DFT results

* BeO (space group P63mc), Br migration by the interstitial mechanism, wurtzite, charge +1: r²SCAN 2D migration barrier in the (0 0 1) plane 2.18 eV, upper bound for the barrier height of long-range 3-D migration 2.31 eV